When the V_N defect in CaCN2 (calcium cyanamide) in R-3m is calculated with r2SCAN with HSE06 band edges, the transition level ε(1+/0) measured from the VBM is 3.68 eV, the transition level ε(1+/0) measured down from the CBM is 1.13 eV, the transition level ε(0/1−) measured from the VBM is 4.29 eV and the transition level ε(0/1−) measured down from the CBM is 0.53 eV. When the S_O defect in BaO2 (barium peroxide) in C2/c is calculated with r2SCAN with HSE06 band edges (remark: further charges may be stable), the transition level ε(1+/0) measured from the VBM is 1.43 eV and the transition level ε(1+/0) measured down from the CBM is 3.56 eV. We ran HSE06 on O vacancy in amorphous La2O3 (mean over sites) (remark: this method failed its lab check; a learned potential made the glass) and found that its transition level ε(1−/2−) measured from the VBM is 4.51 eV, its transition level ε(1−/2−) measured down from the CBM is 0.24 eV, its transition level ε(1+/1−) measured from the VBM is 4.11 eV, its transition level ε(1+/1−) measured down from the CBM is 0.64 eV, its transition level ε(0/2−) measured from the VBM is 4.33 eV and its transition level ε(0/2−) measured down from the CBM is 0.42 eV. When S on O's site next to interstitial K in alpha-quartz SiO2 in P3221 is calculated with r²SCAN (remark: S_O–K_i(+2) is lower with its parts further apart; S_O–K_i(+1) is lower with its parts further apart), the transition level ε(2+/1+) measured from the VBM is -0.20 eV. We ran HSE06 on the Mg_In defect in InNbO4 (indium niobate) in C2/m and found that its transition level ε(1+/1−) measured from the VBM is 1.00 eV and its transition level ε(1+/1−) measured down from the CBM is 4.06 eV. We ran DD-RSH-CAM on S vacancy in Mg4HgS5 in R3m (site 3a at 0 0 0.95) (remark: further charges may be stable) and found that its transition level ε(2+/0) measured from the VBM is 1.38 eV, its transition level ε(2+/0) measured down from the CBM is 1.78 eV, its transition level ε(0/2−) measured from the VBM is 2.82 eV and its transition level ε(0/2−) measured down from the CBM is 0.34 eV. We ran r2SCAN with HSE06 band edges on the Sn_As defect in ordered TiRhSb0.5As0.5 in Pm (site 1b at 0.62 0.5 0.37) and found that its transition level ε(0/1−) measured from the VBM is 0.02 eV and its transition level ε(0/1−) measured down from the CBM is 1.48 eV. When the Sb_i defect in SbO2F in Cc is calculated with DD-RSH-CAM, the transition level ε(5+/3+) measured from the VBM is 2.08 eV, the transition level ε(5+/3+) measured down from the CBM is 2.86 eV and the transition level ε(3+/1+) measured from the VBM is 3.77 eV. When the V_Pd defect in PdSeO4 (palladium selenate) in C2/c is calculated with r2SCAN with HSE06 band edges (remark: further charges may be stable), the transition level ε(1−/2−) measured from the VBM is 2.08 eV and the transition level ε(1−/2−) measured down from the CBM is 1.22 eV. When the V_N defect in Mg3WN4 in Pmn2_1 (site 2a at 0 0.14 0.6) is calculated with HSE06 (remark: further charges may be stable), the transition level ε(1−/2−) measured from the VBM is 4.65 eV and the transition level ε(1−/2−) measured down from the CBM is 0.18 eV. When the Sn_In defect in ordered In0.875Ga0.125P in F-43m (site 4a at 0 0 0) is calculated with r2SCAN+rVV10 with HSE06 band edges, the transition level ε(1+/0) measured from the VBM is 1.40 eV and the transition level ε(1+/0) measured down from the CBM is 0.01 eV. We ran HSE06 on the V_Sn defect in Ba3Sn2P4 in P2_1/c (site 4e at 0.35 0.62 0.41) and found that its transition level ε(3−/4−) measured from the VBM is 1.33 eV and its transition level ε(3−/4−) measured down from the CBM is 0.02 eV.